Computed values

[DFT (r2SCAN)] Au1 Hf2 Rh2 [P4/mbm]: theoretical VBM–CBM gap = 0.00 eV
[r²SCAN+rVV10] K3CeAc2S6 [C2/m]: Ce magnetic moment = 1.00 Bohr magnetons